| Formula | Symmetry | Functional | Cell volume V (10 atoms) [Å³] |
|---|---|---|---|
| SrZnCuGe2 | I-4m2 | revTPSS | 182.8 |